First-principles data

## tetragonal Li2AgSbSe4 (space group #82)
r²SCAN+rVV10 results
me* (∥ ab): 0.46 m_0
conduction-band effective mass along c: 0.64 m_0

## InGaSSe (space group Cm), sheet, 2 layers
r²SCAN+D3(BJ) results
cleaving energy: 0.37 J/m²

## monoclinic HfSe3 (space group #11)
r²SCAN+rVV10 results
energy above the ground-state hull: 0.0 meV atom⁻¹
cohesive energy: 4.87 eV atom⁻¹
ρ: 7.30 g/cm3
formation energy with SOC: -1.169 eV atom⁻¹

## AgAlO2 (space group P63/mmc), +6.75% shear strain between [0001] and [11-20]
HSE06 results
calculated Eg^dir: 4.201 eV
energy relative to the unstrained structure: 2.726 meV atom⁻¹
shearing stress: 1.169 GPa

## hexagonal K3ScSi2O7 (space group #194), evaluated at temperature T = 300 K
r²SCAN results
v_median of heat-carrying phonons: 2.9 km s⁻¹

## rhombohedral HoAl3(BO3)4 (space group #155), conduction electrons
HSE06 results
thermoelectric power at 600 K and a carrier density of 1e+18 cm⁻³: -745 μV K⁻¹
thermoelectric power at 600 K and a carrier density of 1e+19 cm⁻³: -547 μV K⁻¹
thermoelectric power at 600 K and a carrier density of 1e+20 cm⁻³: -349 μV K⁻¹
thermoelectric power at 600 K and a carrier density of 1e+21 cm⁻³: -154 μV K⁻¹

## monoclinic Ca2Cd3Cu2 (space group #12), +1.6% equibiaxial strain in (001)
PET-OMat-S (machine-learned potential) results
energy relative to the unstrained structure: 2.162 meV atom⁻¹
average of the two in-plane principal stresses (tension taken as positive): 0.933 GPa

## tetragonal Ca2YGaO (space group #123)
r²SCAN results
remark: metallic, and in good metals electrons carry most of the heat
K/μ: 1.23
speed of longitudinal sound waves: 6.01 km s⁻¹
vt: 3.76 km s⁻¹
vm: 4.14 km s⁻¹
Debye temp.: 446 K
amorphous limit of the lattice thermal conductivity: 0.99 W m-1 K-1